[DFT-PBEsol] chalcopyrite cadmium tin arsenide, P-on-As substitution, 1 in 20: substitution energy = 0.0 eV
[r²SCAN+rVV10] AcGaSe₃ (space group C2/m): energy above hull = 30 meV/atom, cohesive energy = 4.50 eV/atom, density = 6.38 g/cm³, formation energy with spin-orbit coupling = -1.504 eV/atom
[DFT (r2SCAN)] Sc4Si3 (space group I-43d): absorption of a small sphere in water (400 to 700 nm) = 16 μm²/μm³, absorption of a small sphere in water (700 to 1350 nm) = 4.9 μm²/μm³
[r²SCAN+rVV10] ordered AgTe₀.₅S₁.₅ (space group Cc): bulk modulus = 31 GPa
[DFT (r2SCAN)] BeCrCm₃S₇ (space group P6₃): field gradient Vzz (Be) = 0.084 ×10²¹ V/m², field gradient's asymmetry (Be) = 0.02, quadrupole coupling size (Be) = 0.108 MHz, highest NQR line (Be) = 0.054 MHz, field gradient Vzz (Cr) = -1.09 ×10²¹ V/m², field gradient's asymmetry (Cr) = 0.01
[hybrid DFT (HSE06)] amorphous La2O3, Cd on La's site (remark: this method missed its lab check; a learned potential made the glass): standard deviation over sites of the vertical level above valence band (charge 0 to -1) = 0.37 eV
[r²SCAN with spin–orbit coupling] SrAuScTe₃ (space group P2₁/m) (remark: The undoped crystal's own electrons and holes change the coefficient by 10 μV/K or more up to 10¹⁹ per cm³ at 600 K and up to 10¹⁹ at 900 K, and the second set's often at heavier doping and lower temperature too. Those values hang on the gap, and on giving electrons and holes the same relaxation time. r2SCAN usually makes a gap too narrow. HSE06 gives these bands a gap of 0.57 eV): undoped Seebeck coefficient with scattering by density of states (300 K) = 218 μV/K, undoped Seebeck coefficient with scattering by density of states (600 K) = 90 μV/K, undoped Seebeck coefficient with scattering by density of states (900 K) = 41 μV/K
[DFT (LDA)] ZrSn₂S₆ (space group P-31m), nanosheet, 1 layer (remark: doubtful: it includes the strain energy of another functional's geometry): formation energy = -0.8 eV/atom
[r²SCAN shifted to the HSE06 gap] RbBi(SeO₄)₂ (space group R-3): refractive index at long wavelengths = 1.81, electronic permittivity = 3.27, refractive index at 589 nm = 1.84, birefringence at long wavelengths = 0.023, birefringence at 589 nm = 0.024, Abbe number = 31
[DFT (r2SCAN)] Na₃Au₃H₄F₂ (space group Cm): lowest optical phonon at the zone centre (negative if imaginary) = 20.18 cm⁻¹, mean electronic relative permittivity = 4.486, long-wavelength refractive index (mean over directions) = 2.118
[r²SCAN+rVV10] Rb₂Ba₃Br₈ (space group C2/m): energy above hull = 114 meV/atom, cohesive energy = 3.82 eV/atom, density = 3.37 g/cm³
[DFT (r2SCAN)] Cu₆Au₅Ge (space group Immm): volume = 14 Å³/atom
[DFT-PBEsol] Mg₂ScTaO₆ (space group R3), -0.75% biaxial strain in the (0001) plane: lowest optical phonon at the zone centre (negative if imaginary) = 191.4 cm⁻¹, mean electronic relative permittivity = 4.350, long-wavelength refractive index (mean over directions) = 2.086, birefringence (extraordinary less ordinary index) = -0.022
[r²SCAN+rVV10] (N2H6)(HPO3F)2 (space group C2/c): mean electron effective mass = 0.70 m_e
[DFT (LDA)] CsCl-type yttrium antimonide (space group Pm-3m) (remark: doubtful): mean Fermi velocity = 3.407 10⁵ m/s
[EV93] CsSnCO3F (space group P-6m2): mean electron effective mass = 0.61 m_e
[r²SCAN+SOC] FePtCu₂ (space group P4mm): net magnetic moment = 0.8 μB/atom
[DFT (r2SCAN)] ZrFeIrIn (space group F-43m): mean Bader basin volume (Zr) = 13.2 Å³, mean Bader basin volume (Fe) = 14.3 Å³, mean Bader basin volume (Ir) = 23.4 Å³, mean Bader basin volume (In) = 16.6 Å³
[DFT (r2SCAN)] ordered Ba₀.₅Ca₀.₅Au (space group P6₃/mmc): computed band gap with spin-orbit coupling = 0.00 eV
[DFT (r2SCAN)] SrHOBr (space group P6₃mc), on the lattice of SrHOCl: mean distance to the nearest neighbour = 1.803 Å, mean distance from the Br site to its 13 nearest neighbours = 3.186 Å
[DFT (r2SCAN)] Er₂YbS₄ (space group Pnma): states at the Fermi level per eV per atom of its element (Er 5d) = 0.018, states at the Fermi level per eV per atom of its element (Yb 5d) = 0.015, states at the Fermi level per eV per atom of its element (Yb 4f) = 2.34, states at the Fermi level per eV per atom of its element (S 3p) = 0.006
[DFT (r2SCAN)] WPt6Cu (space group P4/mmm): unscreened plasma energy of free electrons = 3.41 eV, least unscreened plasma energy over polarisations = 2.86 eV, plasmonic quality −ε1/ε2 at 633 nm = 0.20, sunlight absorbed by an opaque piece = 32 %, daylight through a 10 nm film = 9 %, width of hyperbolic range = 0.00 eV
[r²SCAN+rVV10] ZrTe(10-10) on a Ru(0001) substrate, fit 2: work of separation = 2.04 J/m², shortest distance across = 2.53 Å, contact potential = -0.459 eV
[HSE06+D3(BJ)] ordered Zr₀.₅Ti₀.₅Te₂ (space group P2/m), -2% uniaxial strain along [001]: computed band gap = 0.0 eV
[optB88-vdW] HfZrS₂Se₂ (space group Cm), +3% uniaxial strain along [010]: computed band gap = 0.6 eV
[r²SCAN+U+rVV10] K2Co(CO3)2·4H2O (space group P21/c), at 300 K: lattice thermal conductivity in 100 nm grains = 1.1 W/(m K), isochoric heat capacity = 2.18 MJ/(m³ K)
[r²SCAN+U] RbCrP₂O₇ (space group P2₁/c): net magnetic moment = 0.0 μB/atom
[DFT (r2SCAN)] ThCu2 (space group P6/mmm) (remark: metallic, and in good metals electrons carry most of the heat): electronic thermal conductivity by Wiedemann Franz at 300 K = 30 W/(m K), bulk over shear modulus = 3.31, longitudinal sound speed = 3.71 km/s, transverse sound speed = 1.72 km/s, mean sound speed = 1.94 km/s, Debye temperature = 216 K, minimum lattice thermal conductivity = 0.56 W/(m K)
[DFT-PBEsol] SrBiAs (space group Cmcm), neutral Bi vacancy, 30-atom cell: density of states within about 0.4 eV of the Fermi level = 0.401 states/eV per atom
[DFT (r2SCAN)] CaCoAuP (space group P4/nmm): formation energy = -0.8 eV/atom
[DFT (r2SCAN)] KPrO₂ (space group R-3m): electrons per atom (filled shells, K 3p) = 6.0, band centre from the valence band top (filled shells, K 3p) = -12.19 eV, electrons per atom (filled shells, Pr 5d) = 1.3, band centre from the valence band top (filled shells, Pr 5d) = -1.38 eV, electrons per atom (filled shells, O 2p) = 5.0, band centre from the valence band top (filled shells, O 2p) = -0.85 eV
[hybrid DFT (HSE06)] C₁₀H₁₄Cu₂N₄O₈ (space group P-1): sizes of the largest moments within atomic spheres (Cu) = 0.76 μB